First-principles data

We ran r2SCAN+rVV10 on FrNaIn2Bi2 (P-3m1) and found that its E above hull is 21 meV per atom, its electronic density of states at the Fermi level N(E_F) is 0.20 per eV per atom, its unenhanced Sommerfeld coefficient γ is 2.82 mJ/(mol K²), its mass density is 6.81 g/cm³ and its ΔH_f (incl. SOC) is -0.355 eV per atom.

When U2OsAl3 (P6_3/mmc) is calculated with r2SCAN meta-GGA, the vibrational entropy at 50 K is 25.2 J/(mol K), the vibrational entropy at 100 K is 70.8 J/(mol K), the vibrational entropy at 200 K is 145.8 J/(mol K), the vibrational entropy at 298 K is 198.0 J/(mol K), the vibrational entropy at 600 K is 298.2 J/(mol K) and the vibrational entropy at 1000 K is 373.2 J/(mol K).

When Ti8O13 (C2/m) is calculated with r2SCAN, harmonic, the upper edge divided by lower edge of the lowest-frequency gap in the r2SCAN phonon spectrum (set to 1 without a gap) is 1, the zero-point energy (r2SCAN) is 68.8 meV per atom and the r2SCAN vibrational entropy at 298 K is 344 J/(mol K).

We ran a learned potential, harmonic, on a structure that the potential relaxed and DFT didn't on Cs2ZrCl4F2 (C2/m) and found that its edge ratio ν_high/ν_low of the lowest-lying vibrational band gap predicted by an ML potential (1 for a gapless spectrum) is 1.07, its ZPE (MLIP) is 30.5 meV per atom and its S_vib (298 K, MLIP) is 360.0 J/(mol K).

When CaPd3Sn2 (C2/m) is calculated with r2SCAN meta-GGA, the E above hull is 36 meV per atom, the E_coh per atom is 4.15 eV per atom, the electronic density of states at the Fermi level N(E_F) is 0.46 per eV per atom, the unenhanced Sommerfeld coefficient γ is 6.54 mJ/(mol K²), the mass density is 8.06 g/cm³ and the ΔH_f (incl. SOC) is -0.662 eV per atom.

When W2TiS2Se4 (P3m1) is calculated with PBEsol+DMFT, the Sommerfeld coefficient is 3.744 mJ/(mol K²).

When NbP2 (C2/m) is calculated with r2SCAN meta-GGA, the lowest zone-center optical phonon frequency (negative if imaginary) is 175.1 cm^-1, the isotropically averaged linear thermal expansion coefficient (TEC) at 300 K is 5.395 ppm/K, the Grüneisen γ(300 K) is 1.166, the Cp (300 K) is 64.41 J/(mol K) and the standard entropy at 298.15 K is 62.76 J/(mol K).

When Sc6Ag3Zn (P2_1/m) is calculated with r2SCAN meta-GGA, the E above hull is 51 meV per atom, the E_coh per atom is 3.63 eV per atom, the electronic density of states at the Fermi level N(E_F) is 0.79 per eV per atom, the unenhanced Sommerfeld coefficient γ is 18.6 mJ/(mol K²) and the mass density is 5.34 g/cm³.

When K2LiInAs2 (Cmce) is calculated with r2SCAN+rVV10, the vibrational entropy at 50 K is 27.0 J/(mol K), the vibrational entropy at 100 K is 81.6 J/(mol K), the vibrational entropy at 200 K is 165.0 J/(mol K), the vibrational entropy at 298 K is 220.2 J/(mol K), the vibrational entropy at 600 K is 322.2 J/(mol K) and the vibrational entropy at 1000 K is 397.8 J/(mol K).

When Ti6RhPd (Cmmm) is calculated with r2SCAN meta-GGA, the E above hull is 75 meV per atom, the E_coh per atom is 5.05 eV per atom, the electronic density of states at the Fermi level N(E_F) is 0.84 per eV per atom, the unenhanced Sommerfeld coefficient γ is 15.76 mJ/(mol K²) and the mass density is 6.44 g/cm³.

When YAuSi (P-6m2) is calculated with r2SCAN meta-GGA, the E above hull is 8 meV per atom, the E_coh per atom is 4.98 eV per atom, the electronic density of states at the Fermi level N(E_F) is 0.49 per eV per atom, the unenhanced Sommerfeld coefficient γ is 3.42 mJ/(mol K²), the mass density is 8.36 g/cm³ and the ΔH_f (incl. SOC) is -0.947 eV per atom.

We ran r2SCAN+rVV10 on Pu2Br8F (C2/m) and found that its E above hull is 177 meV per atom, its E_coh per atom is 3.37 eV per atom, its electronic density of states at the Fermi level N(E_F) is 0.46 per eV per atom, its unenhanced Sommerfeld coefficient γ is 11.8 mJ/(mol K²), its mass density is 4.87 g/cm³ and its ΔH_f (incl. SOC) is -1.558 eV per atom.

When Sr2ZnNi3Si4N2 (C222) is calculated with PBEsol+DMFT, the Sommerfeld coefficient is 10.44 mJ/(mol K²).

We ran r2SCAN meta-GGA on Pt2HfGa (Fm-3m) and found that its E above hull is 174 meV per atom, its E_coh per atom is 6.04 eV per atom, its electronic density of states at the Fermi level N(E_F) is 0.47 per eV per atom, its unenhanced Sommerfeld coefficient γ is 4.44 mJ/(mol K²), its mass density is 15.98 g/cm³ and its ΔH_f (incl. SOC) is -0.873 eV per atom.

When Ba3PCl3 (Pm-3m) is calculated with r2SCAN+rVV10, harmonic, at constant volume, the molar heat capacity at constant volume at 298 K (harmonic, r²SCAN) is 169.4 J/(mol K).

When MnAl (Pm-3m) (+1.5% [111] uniaxial strain) is calculated with PBEsol+DMFT, the Sommerfeld coefficient is 44.56 mJ/(mol K²).

We ran r2SCAN meta-GGA on YNi3Be2 (P6/mmm) and found that its E above hull is 0.0 meV per atom, its E_coh per atom is 4.73 eV per atom, its electronic density of states at the Fermi level N(E_F) is 0.44 per eV per atom, its unenhanced Sommerfeld coefficient γ is 6.18 mJ/(mol K²) and its mass density is 6.44 g/cm³.

We ran r2SCAN meta-GGA on ZrNi4Zn (F-43m) and found that its heat capacity C_v at 50 K is 34.8 J/(mol K), its heat capacity C_v at 100 K is 87.0 J/(mol K), its heat capacity C_v at 200 K is 127.2 J/(mol K), its heat capacity C_v at 298 K is 138.6 J/(mol K), its heat capacity C_v at 600 K is 147.0 J/(mol K) and its heat capacity C_v at 1000 K is 148.8 J/(mol K).

We ran r2SCAN meta-GGA on Ca3Ag2Au9 (Immm) and found that its E above hull is 34 meV per atom, its E_coh per atom is 3.56 eV per atom, its electronic density of states at the Fermi level N(E_F) is 0.25 per eV per atom, its unenhanced Sommerfeld coefficient γ is 8.1 mJ/(mol K²), its mass density is 11.82 g/cm³ and its ΔH_f (incl. SOC) is -0.500 eV per atom.

When BaBi2F8 (C2/m) is calculated with r2SCAN meta-GGA, the heat capacity C_v at 50 K is 73 J/(mol K), the heat capacity C_v at 100 K is 154 J/(mol K), the heat capacity C_v at 200 K is 228 J/(mol K), the heat capacity C_v at 298 K is 251 J/(mol K), the heat capacity C_v at 600 K is 268 J/(mol K) and the heat capacity C_v at 1000 K is 272 J/(mol K).

We ran r2SCAN meta-GGA on CoB (Pnma) and found that its heat capacity C_v at 50 K is 2.2 J/(mol K), its heat capacity C_v at 100 K is 10.8 J/(mol K), its heat capacity C_v at 200 K is 26.2 J/(mol K), its heat capacity C_v at 298 K is 35.4 J/(mol K), its heat capacity C_v at 600 K is 45.2 J/(mol K) and its heat capacity C_v at 1000 K is 48.2 J/(mol K). In the lab, CoB (Pnma) shows a heat capacity of 34.6 J/(mol K) (B27, 298 K).

We ran a learned potential, harmonic, on a structure that the potential relaxed and DFT didn't on TiMo4N3 (Cmcm) and found that its edge ratio ν_high/ν_low of the lowest-lying vibrational band gap predicted by an ML potential (1 for a gapless spectrum) is 1.58, its ZPE (MLIP) is 63.1 meV per atom and its S_vib (298 K, MLIP) is 164.8 J/(mol K).

We ran r2SCAN meta-GGA on NbWIr2 (Pmmm) and found that its E above hull is 55 meV per atom, its E_coh per atom is 7.60 eV per atom, its electronic density of states at the Fermi level N(E_F) is 0.64 per eV per atom, its unenhanced Sommerfeld coefficient γ is 6.00 mJ/(mol K²), its mass density is 17.89 g/cm³ and its ΔH_f (incl. SOC) is -0.428 eV per atom.

We ran PBEsol+DMFT on TlFeS2 (C2/m) (remark: not the ground state) and found that its Sommerfeld coefficient is 7.432 mJ/(mol K²).